r²SCAN predicts that the (001) surface of K2TlVSe4 (space group I-42m) (7.6 Å film) has an E_surf of 0.19 J m⁻².